| formula | space group | method | calculated band gap [eV] |
|---|---|---|---|
| trigonal AlIn₂N₃ | P3̄m1 | DFT-PBEsol | 1.20 |